Simulation summary

According to r²SCAN, orthorhombic LiCuPdO$_4$ [Imma, orthorhombic] has an electron effective mass for density of states calculations of 4.7 mₑ, an effective DOS N$_c$ (T = 300 K) of 2.5e+20 cm⁻³, an energy difference from the first conduction band to the next with the same spin of 0.00 eV, a hole effective mass of 2.1 mₑ, a hole DOS effective mass of 3.9 mₑ and a valence band effective density of states N$_v$ at 300 K of 2e+20 cm⁻³.